Task: estimate the PBE result for PbSi5Ge6 (C2).
Answer: cell volume V 564.7 Å³ and number of atoms in the cell 24

Q: What does r2SCAN give for strontium lutetium oxide (SrLu2O4) (Fd-3m)?
A: The volume of the unit cell is 887.0 Å³ and the number of atoms in the cell is 56.

Task: estimate the r2SCAN result for In4WO5 (P-3m1).
Answer: cell volume V 146.3 Å³ and number of formula units Z 1

Task: estimate the r2SCAN result for PdSnF6 (R-3).
Answer: volume of the unit cell (hexagonal axes, 24 atoms) 338.2 Å³

Task: estimate the r2SCAN result for Hf2NbInC (P4/mmm).
Answer: volume of the conventional unit cell 88.26 Å³ and number of formula units Z 1

Q: What does SCAN+rVV10 give for MgZn5GeO8 (Immm)?
A: The unit-cell volume is 302.0 Å³ and the number of atoms in the cell is 30.

Q: What does r2SCAN+rVV10 give for MgRhBi (P4_2/mnm)?
A: The unit cell volume is 248.5 Å³ and the number of atoms in the cell is 12.

Task: estimate the HSE06 result for AgInGeSe4 (I-4).
Answer: cell volume (Z = 2) 377.3 Å³

Q: What does r2SCAN give for strontium nitride bromide (Sr2NBr) (R-3m)?
A: The unit cell volume (hexagonal axes, 12 atoms) is 294.4 Å³ and the volume per atom is 24.53 Å³.

Task: estimate the r2SCAN result for Al4AsPSb2 (C2).
Answer: conventional cell volume 404.3 Å³ and number of formula units Z 2

Q: What does r2SCAN give for La2Pd3Cu2 (Cmcm)?
A: The unit cell volume is 567.0 Å³, the number of formula units Z is 4 and the volume per atom is 20.25 Å³.

Task: estimate the r2SCAN result for Li5Ga4 (P-3m1).
Answer: unit-cell volume 133.0 Å³ and number of formula units Z 1

Task: estimate the HSE06 result for SrPtAl2 (R-3m).
Answer: unit cell volume (hexagonal axes, 12 atoms) 276.5 Å³

Q: What does r2SCAN give for B1 indium arsenide?
A: The unit-cell volume (8 atoms) is 183.6 Å³ and the volume per atom is 22.94 Å³.

Q: What does HISS+SOC give for RaPbSO6 (P312)?
A: The conventional cell volume is 132.7 Å³ and the number of formula units Z is 1.

Q: What does PBEsol give for Ba2HgGe (Fm-3m)?
A: The unit cell volume is 522.4 Å³, the number of atoms in the cell is 16 and the volume per atom is 32.65 Å³.

Q: What does PET-OMat-S (machine-learned potential) give for ZnVO3 (R-3)?
A: The cell volume (hexagonal axes) is 636.7 Å³ and the number of formula units Z is 12.

Task: estimate the r2SCAN+rVV10 result for Cs2TeSeS (Cm).
Answer: unit cell volume (Z = 2) 362.7 Å³

Q: What does SevenNet-l3i5 (machine-learned potential) give for EuNi2Ga (P6_3/mmc)?
A: The unit cell volume is 147.7 Å³, the number of formula units Z is 2 and the volume per atom is 18.47 Å³.

Q: What does r2SCAN give for ScMnGe (I4/mmm)?
A: The volume of the conventional unit cell is 214.6 Å³ and the number of formula units Z is 4.

Task: estimate the HSE03 result for Hf4AuC2S (P-6m2).
Answer: unit-cell volume (8 atoms) 125.4 Å³

Task: estimate the rev-vdW-DF2 result for Cd2Si2As3Br3 (Cm).
Answer: unit cell volume 477.6 Å³ and number of atoms in the cell 20

Q: What does PBE give for tetragonal NbRu?
A: The volume of the unit cell is 32.00 Å³, the number of atoms in the cell is 2 and the volume per atom is 16.00 Å³.

Task: estimate the r2SCAN+rVV10 result for K3AgTe4 (Immm).
Answer: cell volume V 616.3 Å³, number of formula units Z 2 and volume per atom 38.52 Å³